Calculated properties

F₁₃K₃Mn₂Sc₂ (I4/mmm); r²SCAN+U; unit cell volume (Z = 2): 550.4 Å³; volume per atom: 13.76 Å³